First-principles data

| compound | symmetry | theory | result |
|---|---|---|---|
| Na5U2Cl12 | P-1 | r2SCAN+U | energy above hull 13 meV/atom; states at Fermi level 0.57 per eV per atom; unenhanced Sommerfeld coefficient 25.5 mJ/(mol K²); density 3.55 g/cm³; states at Fermi level with spin-orbit coupling 0.57 per eV per atom |
| Ni9Al2Te | P4/mmm | r2SCAN | energy above hull 75 meV/atom; cohesive energy 4.53 eV/atom; states at Fermi level 0.65 per eV per atom; unenhanced Sommerfeld coefficient 18.4 mJ/(mol K²); density 8.49 g/cm³; formation energy with spin-orbit coupling -0.251 eV/atom |
| Mg5RuZn6 | Cmmm | r2SCAN | energy above hull 99 meV/atom; cohesive energy 2.06 eV/atom; states at Fermi level 0.32 per eV per atom; unenhanced Sommerfeld coefficient 8.9 mJ/(mol K²); density 5.26 g/cm³ |
| Ni<sub>9</sub>WSb<sub>2</sub> | P4/mmm, tetragonal | r2SCAN | energy above hull 68 meV/atom; cohesive energy 4.62 eV/atom; states at Fermi level 0.84 per eV per atom; unenhanced Sommerfeld coefficient 23.8 mJ/(mol K²); density 10.73 g/cm³; formation energy with spin-orbit coupling -0.040 eV/atom |
| Cu<sub>2</sub>Ni<sub>4</sub>Sr<sub>3</sub>P<sub>6</sub> | Immm, orthorhombic | r2SCAN | energy above hull 45 meV/atom; cohesive energy 4.25 eV/atom; states at Fermi level 0.50 per eV per atom; unenhanced Sommerfeld coefficient 17.5 mJ/(mol K²); density 5.41 g/cm³ |
| Ca4Cu3Sb8 | P-4m2 | r2SCAN+rVV10 | energy above hull 60 meV/atom; cohesive energy 3.47 eV/atom; states at Fermi level 0.48 per eV per atom; unenhanced Sommerfeld coefficient 16.9 mJ/(mol K²); density 5.89 g/cm³; formation energy with spin-orbit coupling -0.560 eV/atom |
| RuTl<sub>2</sub>Na<sub>3</sub>O<sub>6</sub> | C2/m, monoclinic | r2SCAN | energy above hull 43 meV/atom; cohesive energy 3.84 eV/atom; states at Fermi level 0.21 per eV per atom; unenhanced Sommerfeld coefficient 6.1 mJ/(mol K²); density 7.17 g/cm³; formation energy with spin-orbit coupling -1.259 eV/atom |
| CaNi2Ga3 | Cmcm | r2SCAN | energy above hull 0.0 meV/atom; cohesive energy 3.83 eV/atom; states at Fermi level 0.48 per eV per atom; unenhanced Sommerfeld coefficient 6.84 mJ/(mol K²); density 6.28 g/cm³ |
| AlIrRhSc | F-43m, cubic | r2SCAN | energy above hull 13 meV/atom; cohesive energy 6.18 eV/atom; states at Fermi level 0.09 per eV per atom; unenhanced Sommerfeld coefficient 0.84 mJ/(mol K²); density 10.26 g/cm³; formation energy with spin-orbit coupling -1.118 eV/atom |
| Sc<sub>3</sub>Ce<sub>2</sub>Si<sub>4</sub> | Pnma, orthorhombic | r2SCAN | energy above hull 0.0 meV/atom; cohesive energy 5.13 eV/atom; states at Fermi level 0.94 per eV per atom; unenhanced Sommerfeld coefficient 19.89 mJ/(mol K²); density 4.55 g/cm³ |
| EuCaTe<sub>2</sub> | R-3m, rhombohedral | r2SCAN+rVV10 | energy above hull 7 meV/atom; cohesive energy 4.35 eV/atom; states at Fermi level 0.11 per eV per atom; unenhanced Sommerfeld coefficient 1.00 mJ/(mol K²); density 5.57 g/cm³; formation energy with spin-orbit coupling -1.933 eV/atom |
| In<sub>6</sub>ZrMg | P4/mmm, tetragonal | r2SCAN | energy above hull 59 meV/atom; cohesive energy 2.88 eV/atom; states at Fermi level 0.43 per eV per atom; unenhanced Sommerfeld coefficient 8.16 mJ/(mol K²); density 7.26 g/cm³ |